Calculated properties

When Ga<sub>2</sub>Y<sub>3</sub>Ge<sub>3</sub> (I4cm) is calculated with r2SCAN meta-GGA, the nearest neighbours (Ga–Ge) is 2.60 Å and the nearest neighbours (Y–Ge) is 2.73 Å.